Simulation summary

Formula & Symmetry & System & Theory & Remark & Result \\
\hline
strontium scandium oxide SrScO$_2$ & P4/mmm & - & r²SCAN+rVV10 & - & formation energy per atom -3.14 eV atom⁻¹ \\
intermetallic BaCa$_3$Pd & Pm$\bar{3}$m & - & r2SCAN meta-GGA & - & mean atomic volume 38.9 Å^3/atom \\
aluminum nitride AlN & - & S$_\text{N}$–N$_\text{i}$ & r2SCAN meta-GGA & S_N–N_i(+4) has rearranged away from the named sites; S_N–N_i(+4) may not be converged & metastable (4+/3+) level relative to the valence band maximum 0.90 eV \\
Li2PdAl & F-43m & - & r2SCAN meta-GGA & - & colour parameter L* 93; color coordinate a* -3; b* (CIELAB color) 11; chroma in the CIE L*a*b* colour space 11 \\
Y2ZrIr3 & P63/mmc & - & r2SCAN meta-GGA & - & bulk modulus B$_0$ 161 GPa \\
PtNi3O6 & R3 & Au substituting for Ni (site 3 of 3), 1 in 12 & r2SCAN meta-GGA & - & substitutional energy 3.92 eV \\
K$_3$Po$_2$S & P$\bar{6}$2m & - & r²SCAN+rVV10 & - & ε$_2$ at 0.5 eV excluding the intraband (Drude) term 0.69; ε$_2$ at 0.75 eV excluding the intraband (Drude) term 0.06; ε$_2$ at 1 eV excluding the intraband (Drude) term 0.04; ε$_2$ at 1.25 eV excluding the intraband (Drude) term 0.16; ε$_2$ at 1.5 eV excluding the intraband (Drude) term 0.25; ε$_2$ at 2 eV excluding the intraband (Drude) term 0.11 \\
Hf$_4$C$_2$AsSe & P$\bar{6}$m2 & -1.5% isotropic strain within the (0001) plane & SevenNet-0 (machine-learned potential) & - & mean atomic volume 15.7 Å^3/atom \\
CoI3 & C2/m & -1.6% uniaxial strain along [010] & SCAN0 & - & theoretical lowest direct band-gap energy E$_{dir}$ 2.531 eV \\
CsV3O8 & P21/m & temperature: 300 & r²SCAN+U & - & lattice thermal conductivity along the c axis at 300 K (BTE, r2SCAN+U) 0.83 W m-1 K-1 \\
Cu$_2$ZnSiSe$_3$S(0 0 1) surface & Cm & terminated by a half layer of Cu, with 2 Se beneath, from the bulk band edges & r2SCAN meta-GGA & - & E$_{vac}$ − E$_{CBM}$ 3.57 eV \\
MgIn$_2$GeN$_4$ & I$\bar{4}$2m & - & r²SCAN with spin–orbit coupling & The undoped crystal's own electrons and holes change the coefficient by 10 μV/K or more up to 10¹⁸ per cm³ at 900 K, and the second set's often at heavier doping and lower temperature too. Those values hang on the gap, and on giving electrons and holes the same relaxation time. r2SCAN usually makes a gap too narrow. HSE06 gives these bands a gap of 1.94 eV & undoped Seebeck coefficient at 900 K -536 μV/K \\
monoclinic HfO2 & P21/c & Ba on Hf's site next to Sc on Hf's site & r2SCAN meta-GGA & the host may rearrange around Ba_Hf–Sc_Hf(0); the host may rearrange around Ba_Hf–Sc_Hf(-1) & (0/-) level relative to the valence band maximum 0.25 eV \\
Ba3SrIrO6 & R-3c & (11-20) surface, ending in 2 Ba over 2 O & r2SCAN meta-GGA & - & surface energy 0.77 J/m² \\
ordered CsSb$_{0.5}$As$_{0.5}$ & Imm2 & - & r²SCAN+rVV10 & - & E$_{hull}$ 58 meV per atom; cohesive energy E$_c$ 2.42 eV atom⁻¹; density 4.73 g/cm^3; formation energy with SOC -0.566 eV atom⁻¹ \\
strontium aluminum iodide Sr$_5$AlI$_5$ & C2/m & - & r²SCAN+rVV10 & - & EFG tensor eigenvalue V$_{zz}$ for Al 0.99 ×10²¹ V/m²; asymmetry parameter η of the Al EFG tensor 0.19; Al quadrupolar coupling magnitude 3.51 MHz; maximum aluminum nuclear quadrupole resonance (NQR) frequency 1.05 MHz \\